Simulation summary

According to SevenNet-l3i5 (machine-learned potential), FeNb₅ in P4/mmm has a lowest optical phonon at the zone centre (negative if imaginary) of 53.99 cm⁻¹.